First-principles data

compound  space group  system  functional  remark  result  expt.
anatase-type stannic oxide  -  -  MACE-MPA-0 (machine-learned potential)  -  energy relative to the Pbcn structure 59.08 meV/atom  -
orthorhombic PtIrSc2  Cmmm, orthorhombic  neutral vacancy on the Pt sublattice (V(Pt)), cell size N_atoms = 32  HISS  -  density of states within about 0.4 eV of the Fermi level 0.302 states/eV per atom  -
monoclinic ZnNa4O3  Cc, monoclinic  -  DFT (r2SCAN)  -  nearest neighbours (Zn–O) 1.87 Å; nearest neighbours (Na–O) 2.20 Å  -
monoclinic Zn3Ti4Zr2N3  C2/c, monoclinic  -  DFT (r2SCAN)  -  nearest neighbours (Ti–N) 2.04 Å; nearest neighbours (Zr–N) 2.31 Å; nearest neighbours (Zn–Zn) 2.65 Å  -
Zr5Sn3  P63/mcm  -  DFT (PBE)  -  lattice constant a 8.535 Å; lattice constant c 5.808 Å  a = 8.461 Å (Mn5Si3 type)
monoclinic WSr4N4Cl2  P2_1/m, monoclinic  -  r²SCAN shifted to the HSE06 gap  -  onset of direct absorption at 1 per μm 3.89 eV; calculated onset above band gap 0.67 eV; onset of direct absorption at 10 per μm 4.34 eV; direct absorption at 589 nm 0.00 per μm; efficiency of an ideal solar cell 0.5 μm thick by direct absorption 0.6 %  -
tetragonal GaFe2CrC  P4/mmm, tetragonal  -  DFT (r2SCAN)  -  site moments (Cr) 0.64 μB; site moments (C) -0.04 μB  -
KCuZrS3  Cmcm  interstitial H  r²SCAN with HSE06 band edges  -  unpaired electrons (charge +1) 0.00; unpaired electrons (charge 0) 1; unpaired electrons (charge -1) 0.00  -
Sr3Zn8  Immm  -  DFT (r2SCAN)  -  elastic constant (C44) 21.6 GPa; elastic constant (C55) 23.0 GPa; elastic constant (C66) 18.6 GPa  -
rhombohedral zinc(II) oxide  R3m, rhombohedral  -  DFT (r2SCAN)  -  nearest neighbours (Zn–O) 1.97 Å  -
Zn2Co3O8  P63mc  -  hybrid DFT (HSE06)  -  calculated least direct gap 2.36 eV  -
hexagonal Hg3Pt2Sr  P6/mmm, hexagonal  using the SrPt2Zn3 cell parameters  SevenNet-l3i5 (machine-learned potential)  -  lowest optical phonon at the zone centre (negative if imaginary) -28.95 cm⁻¹  -
hexagonal strontia  P6_3/mmc, hexagonal  initial space group P63/mmc  N12  -  calculated smallest direct gap 2.758 eV  SrO (NaCl structure, Fm-3m): smallest direct gap = 5.79 eV (2 K, at X)
tetragonal aluminum thiophosphate  I-4, tetragonal  -  hybrid DFT (HSE06)  -  calculated band gap 3.50 eV  -
monoclinic InBi2YO6  P2_1/c, monoclinic  -  DFT (r2SCAN)  -  mean on site force constant (Y) 212 N/m; mean on site force constant (Bi) 208 N/m; mean on site force constant (In) 229 N/m; mean on site force constant (O) 135 N/m  -
tetragonal MnK3BrF6  P4/mbm, tetragonal  -  r²SCAN+U  -  formation energy -2.71 eV/atom  -
monoclinic MgCaF4  C2/c, monoclinic  -  r²SCAN shifted to the HSE06 gap  -  onset of direct absorption at 1 per μm 9.40 eV; calculated onset above band gap 0.11 eV; onset of direct absorption at 10 per μm 10.17 eV; direct absorption at 589 nm 0.00 per μm; efficiency of an ideal solar cell 0.5 μm thick by direct absorption 0.0 %  -
monoclinic Pt2TiGe3  Pm, monoclinic  using the HfPt2Ge3 cell parameters  hybrid DFT (HSE06)  -  density of states within about 0.2 eV of the Fermi level 0.438 states/eV per atom  -
tetragonal Ag3LiBr4  I-42m, tetragonal  -  r²SCAN+rVV10  -  formation energy -0.70 eV/atom  -
hexagonal NiZrP  P6_3/mmc, hexagonal  -  DFT (r2SCAN)  -  mean Bader basin volume (Zr) 13.3 Å³; mean Bader basin volume (Ni) 13.3 Å³; mean Bader basin volume (P) 17.5 Å³  -
Pa-3 MgTe2(100) on Fm-3m PbSe(100)  -  -  r²SCAN+rVV10 with HSE06 band edges  -  valence offset (film less substrate) -0.81 eV  -
Na5NpO6  C2/m  +2.25% biaxial strain in the (100) plane  hybrid DFT (HSE06)  doubtful  hole mass (harmonic mean over directions) 3.303 m_e  -
tetragonal ordered SnTe0.8S0.2  I4/mmm, tetragonal  -  r²SCAN+rVV10  -  resistivity times mean free path along worst axis 440 ×10⁻¹⁶ Ω m²  -
monoclinic ZrCu2Te3(20-1) surface  C2/m, monoclinic  Te termination above Te and Zr  r²SCAN+rVV10  -  tensile surface stress averaged over directions 0.4 N/m  -